DFT results

compound; space group; functional; unit cell volume [Å³]; number of formula units Z
InBPSb; Pmm2; GGA-PBE; 88.03; 1